## Rb3Ca2US6 [C2/m]
r²SCAN+rVV10 results
enthalpy of formation: -1.93 eV per atom

## Fe3Ga [Immm, No. 71], [010] axis strained uniaxially by -1%
PET-OMat-S (machine-learned potential) results
remark: doubtful: it relaxed to a cell whose proportions differ from the given one's by over 8%
lowest ω_opt(Γ) (< 0 if imaginary): 159.7 cm^-1